Calculated properties

Task: estimate the r²SCAN+U result for SrCrO4 in P6222.
Answer: magnetic moment 0.00 μB/formula unit

Task: estimate the HSE06 result for FeCo4Ga5 in P4/mmm, #123 (remark: doubtful: the run may have ended in a false, metastable or unconverged electronic or spin state; other calculations of this phase find no net moment).
Answer: net magnetic moment 1.40 μB per formula unit

Q: What does PBEsol give for Na2CuTlF6 in Fm-3m, #225?
A: The total magnetic moment is 0.29 μB per formula unit.

Task: estimate the r2SCAN result for Zr3C2 in P-3m1, #164.
Answer: magnetic moment 0.00 μB per formula unit

Task: estimate the r2SCAN result for Th2GeAs in P4/mmm.
Answer: total magnetic moment per formula unit 0.00 μB

Q: What does r2SCAN give for W18C19 in P-6, #174?
A: The total spin moment is 0.00 μB/formula unit.

Task: estimate the rev-vdW-DF2 result for Ba3BiN in P63/mmc.
Answer: net magnetisation 0.00 μB per formula unit

Q: What does r²SCAN+U+rVV10 give for VReBr6 in R3?
A: The magnetic moment per formula unit is 0.00 μB.

Q: What does vdW-DF3-opt2 give for NbOBr2 in C2?
A: The total spin moment is 0.00 μB per formula unit.

Q: What does r2SCAN give for U4Co4GaAl in P2/m?
A: The magnetic moment is 0.00 μB per formula unit.

Task: estimate the r²SCAN+D4 result for SbOCl2 in P-1, #2.
Answer: total spin moment 0.00 μB/formula unit

Task: estimate the r2SCAN result for Sr2CuNiCoFeN4 in P-1, #2.
Answer: net magnetic moment 0.00 μB/formula unit